Simulation summary

Ba2Y2AsP (Imma) by r2SCAN meta-GGA => unit-cell volume 882.9 Å³, number of formula units Z 4
Ga₆AsSb₅ (Cm) by PET-OMAD-S (machine-learned potential) => unit-cell volume 659.4 Å³, number of atoms in the cell 24
CdS2O7 (P-1) by r2SCAN meta-GGA => unit-cell volume (40 atoms) 642.4 Å³, volume per atom 16.06 Å³
Mg8S7Se (P3m1) by vdW-DF2 => unit-cell volume 395.7 Å³, number of formula units Z 1
AgNaTe (Pnma) by DFT (PBE) => unit-cell volume (Z = 4) 309.8 Å³, volume per atom 25.82 Å³
LaPtAsF (P4/nmm) by HSE06 hybrid DFT => unit-cell volume (8 atoms) 143.3 Å³
LiCuBr4 (P-1) by r²SCAN+rVV10 => unit-cell volume (Z = 1) 146.3 Å³
SrZrO3 (Pnma) by HSE06+D3 => unit-cell volume (Z = 4) 269.0 Å³
ZnIr₃Y₂ (R3̄m) by DFT (PBEsol) => unit-cell volume (hexagonal axes, 18 atoms) 312.6 Å³
AlInAsSb (R3m) by DFT (PBE) => unit-cell volume (hexagonal axes) 354.5 Å³, number of atoms in the cell 12
SnCu₂Te₃ (Imm2) by r2SCAN meta-GGA => unit-cell volume (12 atoms) 347.2 Å³, volume per atom 28.93 Å³
AgYOS (R3̄m) by r2SCAN meta-GGA => unit-cell volume (hexagonal axes) 417.3 Å³, number of atoms in the cell 24
BiCsSeTe (R3m) by HSEsol => unit-cell volume (hexagonal axes, Z = 3) 432.4 Å³
cubic perovskite TaSrO₃ (Pm3̄m) by DFT (PBE) => unit-cell volume (5 atoms) 66.28 Å³, volume per atom 13.26 Å³
Al₂CaSe₂S₂ (P4̄) by DFT (PBEsol) => unit-cell volume (14 atoms) 333.2 Å³, volume per atom 23.80 Å³
PbAg₇ (Fm3̄m) by SevenNet-0 (machine-learned potential) => unit-cell volume 621.2 Å³, number of atoms in the cell 32
MgGeSb₂ (I4̄2d) by r2SCAN meta-GGA => unit-cell volume (Z = 4) 502.9 Å³
Ga₂InP₃ (P3m1) by DFT-LDA => unit-cell volume (Z = 1) 129.2 Å³
SrBe2N2 (I4/mcm) by r2SCAN meta-GGA => unit-cell volume (Z = 4) 237.0 Å³
SnCoY₂O₆ (P2₁/c) by r²SCAN+U+rVV10 => unit-cell volume (20 atoms) 239.0 Å³
SnIr2O6 (Cmmm) by r²SCAN+rVV10 => unit-cell volume 397.4 Å³, number of atoms in the cell 36
FeCN₂ (P6₃/mmc) by r2SCAN meta-GGA (remark: not the ground state) => unit-cell volume (8 atoms) 82.60 Å³
V₅Ge₃ (I4/mcm) by r²SCAN+rVV10 => unit-cell volume 438.4 Å³, number of atoms in the cell 32, volume per atom 13.70 Å³
Zn₃Rb₂O₄ (C2/c) by r2SCAN meta-GGA => unit-cell volume (Z = 4) 556.9 Å³
HfAl₂SnO₆ (R3) by DFT (PBEsol) => unit-cell volume (hexagonal axes) 317.8 Å³, number of atoms in the cell 30
VWC (P3m1) by DFT (PBEsol) => unit-cell volume (3 atoms) 34.37 Å³
ZnCaGeO₄ (I4̄) by r2SCAN meta-GGA => unit-cell volume 208.2 Å³, number of formula units Z 2
C₅Si₃ (Cm) by DFT (PBEsol) => unit-cell volume 146.4 Å³, number of formula units Z 2
CuGeSbS4 (R3c) by optB86b-vdW => unit-cell volume (hexagonal axes) 3093 Å³, number of atoms in the cell 126
AlCr₄CuS₈ (F4̄3m) by DFT (PBE) => unit-cell volume 988.4 Å³, number of formula units Z 4
Tc₄LaO₁₂ (Im3̄m) by r2SCAN meta-GGA => unit-cell volume 438.9 Å³, number of formula units Z 2
Ni₂Sc₅ (C2/c) by r2SCAN meta-GGA => unit-cell volume (Z = 4) 563.6 Å³